Calculated properties

## Sr3(BO3)As (P6_3/mmc, #194)
r²SCAN+rVV10 results
atomic volume: 19 Å^3/atom